Ga6NP4As (space group P3m1, no. 156) | DFT-PBEsol | unit cell volume: 228.1 Å³ | number of formula units Z: 1
Co2Cu3 (space group R-3m, no. 166) | HSEsol | cell volume (hexagonal axes, Z = 3): 171.0 Å³
CuAu-I AlGaAs2 | GFN1-xTB (tight binding) | volume of the unit cell: 91.21 Å³ | number of formula units Z: 1
RbCuAlN2 (space group P-4m2, no. 115) | DFT (LDA) | unit-cell volume (Z = 1): 80.45 Å³
Cd4HgSTe4 (space group R3m) | r2SCAN+SOC | unit cell volume (hexagonal axes, 30 atoms): 993.7 Å³
C7H6N4Te3 (space group P-1, no. 2) | r2SCAN+D3(BJ) | volume of the conventional unit cell: 582.9 Å³ | number of atoms in the cell: 40
Ti2V3Tc4 (space group P-3m1) | DFT-r2SCAN | volume of the unit cell: 127.1 Å³ | number of formula units Z: 1 | volume per atom: 14.12 Å³
CuAl2-type Ta2Ni | EAM (force field) | unit cell volume (Z = 4): 185.2 Å³
Rb2KWO3F3 (space group Fmm2, no. 42) | DFT-r2SCAN | volume of the conventional unit cell (40 atoms): 718.4 Å³
praseodymium cuprate (space group I4/mmm, no. 139) | MACE-MPA-0 (machine-learned potential) | cell volume V: 199.5 Å³ | number of formula units Z: 2
Li3BiSe4 (space group I-42m, no. 121) | r2SCAN+D3(BJ) | unit cell volume (Z = 2): 405.9 Å³
Cs2PbGeCl6 (space group P4/mmm, no. 123) | PET-OMat-S (machine-learned potential) | conventional cell volume: 343.3 Å³ | number of atoms in the cell: 10